First-principles data

Calculations on Ga16W2O24Se3S (Pm) with HSE06 with spin-orbit coupling yield a HSE06 band-gap energy (SOC included) of 1.75 eV, a VBM spin splitting (HSE06) of 517 meV, a HSE06 spin splitting at the conduction band minimum of 197 meV, a valley splitting at the valence band maximum (HSE06) of 517 meV and a difference between the minimum direct gap and the fundamental gap (HSE06+SOC) of 0.02 eV.